formula & symmetry & system & method & remark & result & measured \\
\hline
monoclinic VMoO5 & Cm & - & r2SCAN+U and HSE06 & - & stiffness matrix element C11 164 GPa; stiffness matrix element C12 76.5 GPa; stiffness matrix element C13 52.6 GPa; stiffness matrix element C22 335 GPa; stiffness matrix element C23 37.5 GPa; stiffness matrix element C33 112 GPa & - \\
Hf6GaSb2 & P-62m & - & GGA-PBEsol & - & formation energy -0.54 eV/atom & - \\
TiN(001) on Y2SiO5(001) (X2 oxyorthosilicate structure) & - & - & r2SCAN+rVV10 with HSE06 band edges & - & n-type Schottky barrier 2.25 eV & - \\
Ta-Hf-O glass (cation ratio Ta:Hf = 51:49) & - & - & r2SCAN+rVV10 & a learned potential made the glass; this method failed its lab check; its conductivities tend to be low & thermal conductivity (Allen-Feldman, 600 K) 0.902 W/m·K & - \\
tetragonal Hf2MnCo & P4/mmm & (001) face, terminated by Mn over Hf & r²SCAN & - & work function Φ 3.54 eV & - \\
Mg5Au6Ga & C2/m & neutral Mg-on-Au antisite (next to 6 Au, 1 Ga and 7 Mg), 24-atom cell, from the pure elements & r²SCAN & - & ΔE_f 0.57 eV & - \\
Mo3GaB3 & Imm2 & - & HSE12s & - & computed VBM–CBM gap 0.00 eV & - \\
Ca8Al & I4/mmm & - & r²SCAN & - & B_0 21 GPa & - \\
orthorhombic Y2ScInN4 & Pmmm & at 10 GPa & DD-RSH-CAM & - & computed min. direct gap 1.729 eV & - \\
monoclinic Ba3Zn2Ga2 & C2/m & - & r²SCAN & - & nearest-neighbour Ga–Ga distance 2.50 Å; distance between the nearest zinc and gallium atoms 2.55 Å; distance between the nearest barium and zinc atoms 3.37 Å & - \\
orthorhombic K3H2F & Immm & at 1.5 GPa & SG4 & - & computed min. direct gap 3.986 eV & - \\
monoclinic Ga3SiCN3 & Pm & - & r²SCAN & - & a-axis lattice thermal conductivity at room temperature (r2SCAN, phonon BTE) 121.74 W/m·K; κ_ph(300 K) parallel to b from the Peierls–Boltzmann equation at the r²SCAN level 152.75 W/m·K; κ_L along c at room temperature (r2SCAN-BTE) 125.27 W/m·K; r2SCAN BTE mean free path Λ_50 at 50% thermal conductivity accumulation at room temperature 810.0 nm; isotope-pure κ_ph at room temperature, averaged over directions (BTE, r2SCAN) 142.80 W/m·K; four-phonon contribution to the total scattering rate of heat-carrying phonons at room temperature (BTE, r2SCAN) 2.8 % & - \\
orthorhombic ZrMnP & Pnma & (001) face, terminated by Mn over P & r²SCAN & - & local magnetic moment of the topmost Mn atoms 4.03 μB & - \\
stoiberite (Cu5V2O10) & - & - & r2SCAN+U & - & E above hull 9 meV atom⁻¹; calculated density 4.88 g/cm³ & density = 5 g/cm³ (stoiberite, synthetic, specific gravity) \\
C18H16MnN5O4 & P-1 & - & HSE & - & computed direct band gap 3.11 eV & - \\
triclinic Mn3O4F2 & P1 & - & r2SCAN+U shifted to the HSE06 gap & - & computed excess of the optical onset over the energy gap 0.29 eV; lowest photon energy with direct absorption coefficient α_dir ≥ 10 μm⁻¹ 1.83 eV; α_dir(589 nm) 12 per μm; photovoltaic efficiency limit of a 0.5 μm film from direct optical transitions 22.7 % & - \\
monoclinic WNi3Rh & P2_1/m & - & r²SCAN & - & ε_2^inter(0.5 eV) 107; ε_2^inter(0.75 eV) 68; ε_2^inter(1 eV) 48; ε_2^inter(1.25 eV) 45; ε_2^inter(1.5 eV) 41; ε_2^inter(2 eV) 36 & - \\
monoclinic ZnAs & Cm & - & r²SCAN & - & Drude plasma frequency 1.70 eV; rms band velocity at the Fermi level 4.98 ×10⁵ m/s; ρλ 97.1 ×10⁻¹⁶ Ω m²; lowest Drude plasma frequency 0.80 eV; ħω_p (max) 2.34 eV; ρλ product along the best axis 65.7 ×10⁻¹⁶ Ω m² & - \\
monoclinic ScInS3 & P2_1/m & at 300 K & r2SCAN+rVV10 & - & median mean free path of heat carriers 17 nm; median heat-carrier speed 2.0 km s⁻¹; κ-weighted median phonon relaxation time 7.7 ps & - \\
Li2In2GeSe6 & Cc & - & r2SCAN+rVV10 & - & distance between the nearest germanium and selenium atoms 2.32 Å; distance between the nearest indium and selenium atoms 2.60 Å; distance between the nearest lithium and selenium atoms 2.64 Å & - \\
BaNdGaO4 & P212121 & - & r²SCAN & - & energy separation ΔE to the next valence band 0.00 eV & - \\
tetragonal Nb5Cu3 & P4/mmm & on the lattice of Zr5Cu3 & AM05 & - & density of states within about 0.2 eV of the Fermi energy 1.410 states/eV per atom & - \\
orthorhombic Ba2IrCu & Amm2 & - & r²SCAN & - & computed VBM–CBM gap 0.00 eV & - \\
BiInS3 & Pnma & - & r2SCAN+rVV10 & - & E above hull 0.0 meV atom⁻¹; atomisation energy per atom 3.51 eV/atom; calculated density 5.84 g/cm³; formation energy with SOC -0.562 eV/atom & - \\